Formula; Space group; Case; Theory; Remark; Result
NaTaS2; P-6m2, hexagonal; -; DD-r²SCANH with spin-orbit coupling; -; DD-r2SCANH minimum direct gap minus fundamental gap 0.83 eV
BaSr2O3; Immm, orthorhombic; interstitial H; DD-RSH-CAM; -; "(+/−) defect level above the top of the valence band 3.98 eV; (+/−) defect level below the bottom of the conduction band 1.41 eV"
AlAm2TaO6; I4/m, tetragonal; -; r²SCAN shifted to the HSE06 gap; -; "refractive index n (λ → ∞) 2.86; ion-clamped dielectric constant 8.16; refractive index at 589 nm 3.09; double refraction at long wavelengths 0.078; Δn(589 nm) 0.209; lowest photon energy with direct absorption coefficient α_dir ≥ 1 μm⁻¹ 1.31 eV"
Sr2Pt4Si3; I-4m2, tetragonal; -; r²SCAN; metallic, and in good metals electrons carry most of the heat; "ratio of bulk modulus to shear modulus 3.02; longitudinal wave speed cL 4.15 km s⁻¹; vt 1.99 km s⁻¹; mean sound speed 2.24 km s⁻¹; Debye temperature 248 K; minimum lattice thermal conductivity 0.62 W/m-K"
LaMg2VN4; Pmn2_1, orthorhombic; -; r²SCAN; -; "root mean square displacement (RMSD) of V along the crystallographic a axis at 298 K 0.062 Å; RMS atomic displacement (V, b axis, 298 K) 0.068 Å; V c-axis RMS displacement at 298 K 0.068 Å; root mean square displacement (RMSD) of N along the crystallographic a axis at 298 K 0.085 Å; RMS atomic displacement (N, b axis, 298 K) 0.088 Å; N c-axis RMS displacement at 298 K 0.090 Å"
Cu (111)/anti-CdI2-type Ta2C (0001); -; -; r²SCAN+rVV10; -; "W_sep 4.48 J/m^2; Wad (capped at 2γ_metal) 3.71 J/m^2; wetting angle 0 °; metal–substrate distance 2.15 Å"
Y5PSe4; I4/mmm, tetragonal; -; r²SCAN; -; volume per atom 23.7 Å3/atom
YRh2Si2; I4/mmm; -; r²SCAN; -; "unscreened free-carrier plasma energy ħω_p 4.32 eV; lowest unscreened intraband plasma energy over electric-field directions 3.72 eV; plasmonic figure of merit −ε′/ε″ at 633 nm 0.15; solar absorptance of an opaque sample 42 %; VLT (10 nm film) 30 %; average interband dielectric loss factor ε″ over the 800–2500 nm band 32"
MgNiBi; P4/nmm, tetragonal; -; r²SCAN; -; "dNN(Mg–Ni) 2.67 Å; dNN(Ni–Bi) 2.73 Å"
CaNi4Ge; Cmmm, orthorhombic; -; r²SCAN; -; "volume-normalized absorption cross section of a small nanosphere in water (400–700 nm) 22 μm²/μm³; volume-normalized absorption cross section of a small nanosphere in water (700–1350 nm) 4.7 μm²/μm³"
Sc6GeSe2S3; C2/m; -; r²SCAN; -; "ε″ (interband, 3 eV) 7.4; ε″ (interband, 5 eV) 6.6"
Ba3La4O9; R3, rhombohedral; -; r²SCAN0; -; calculated energy gap 5.30 eV